Crystal; Space group; Case; Functional; Remark; Result
BiHgI; C2/m; -; r²SCAN+rVV10; -; "EFG tensor eigenvalue Vzz for Bi 41.5 ×10²¹ V/m²; Bi-site field-gradient asymmetry parameter 0.31; magnitude of CQ(Bi) 424 MHz; highest NQR transition frequency for Bi 70.0 MHz; EFG tensor eigenvalue Vzz for I -20.7 ×10²¹ V/m²; I-site field-gradient asymmetry parameter 0.25"
a-O66.67Zr16.67Si16.67; -; H_O center, averaged over sites; HSE06; "this method failed its lab check; a learned potential made the glass; the carrier often lies away from the defect"; "ε(+/0) − Ev 4.71 eV; Ec − ε(+/0) 0.86 eV; ε(+/-) − Ev 4.62 eV; Ec − ε(+/-) 0.94 eV"
MgMnSe2; P-4m2; +2% biaxial strain in the (001) plane; mTASK; doubtful: the cells may be in different spin or electronic states, so their differences needn't come from the stated change; conduction-band effective mass 0.22 m_e
C10H8N2O4; C2/c; -; r²SCAN+rVV10 shifted to the HSE06 gap; -; "refractive index in the long-wavelength limit 1.82; high-frequency dielectric constant 3.30; index of refraction at 589 nm 1.88; long-wavelength refractive-index anisotropy 0.367; double refraction for 589 nm light 0.453; Abbe no. 16"
ZnS(001)–Zr interface; -; -; r2SCAN; -; γ_int -1.46 J m-2
Mg2CdTe3; Cc; Te_Cd center, under the most favorable growth conditions for the defect; r²SCAN+rVV10 with HSE06 band edges; -; ΔHf (EF = E_VBM + Eg/2) 1.73 eV
NbVPd2; P4/mmm; -; PBEsol; -; "DOS within ~0.2 eV of EF 0.872 states/eV per atom; G_VRH 96.37 GPa; isotropic Young's modulus in the Voigt–Reuss–Hill (VRH) scheme 251.8 GPa; stiffness matrix element C11 281.4 GPa; stiffness matrix element C12 213.9 GPa; stiffness matrix element C13 150.5 GPa"
ScGaF6; Fm-3m; -; r2SCAN; -; "Bader volume averaged over Sc sites 8.1 Å³; Bader volume averaged over Ga sites 6.3 Å³; Bader volume averaged over F sites 15.6 Å³"
amorphous Zr80Hf20 oxide; -; -; r²SCAN+rVV10; a learned potential made the glass; "harmonic specific heat at 500 K 0.476 J/(g K); harmonic specific heat at 600 K 0.491 J/(g K)"
CdV2O6; C2/m; -; r2SCAN; -; "frequency of the most intense IR-active phonon 510 cm⁻¹; intensity of the strongest IR band 3099 km/mol; combined IR intensity of all vibrational modes 9442 km/mol; maximum polar-mode LO frequency ωLO 1038 cm⁻¹"
CaRh3InGe; P-6m2; -; LDA; -; V/N 17.8 Å³/atom
GeNb3(PO4)6; R3; -; r2SCAN; -; "basal-plane hole effective mass 18 m_e; effective mass of holes in the c direction 4.0 m_e"